Within DFT (r2SCAN), F8 Sr2 Zr1 [I-42m, #121] is found to have a computed direct band gap of 7.38 eV. SrHgF4 [I41/amd] was studied in r2SCAN+rVV10, where its bulk modulus B_0 equals 92 GPa. Within PET-MAD-S 1.6 (machine-learned potential), tetragonal TlInSe2 [I4/mcm] is found to have a ΔE_f of -0.7 eV atom⁻¹. As measured, GaP (F-43m) has an electron mass of 0.25 m_e (n-type, cyclotron mass, B along [100], pulsed-field cyclotron resonance). 3C-GaP (-1.5% isotropic strain within the (001) plane) was studied in DFT-PBEsol, where its electron band mass equals 0.31 mₑ. Within a constant relaxation time in r2SCAN with spin-orbit coupling, Cl3 Sc1 [R-3, #148] (temperature: 600, doping: 21) is found to have an n-type Seebeck coefficient S (CRTA, n = 10²¹ cm⁻³, T = 600 K) of -250 uV/K and a S (p-type, 10²¹ cm⁻³, 600 K, constant τ) of 158 uV/K. Na3TaS4 [P-43m] was studied in r2SCAN+rVV10, where its net magnetic moment μ equals 0.0 μ_B/atom. A sheet of Ga2SeS [C2/m] (1 layer) was studied in DFT (LDA), where its energy of cleavage equals 0.2 J m⁻². Within DFT-PBEsol, Ti2TaRu3 [P4/mmm] is found to have a ΔE_f of -0.6 eV atom⁻¹.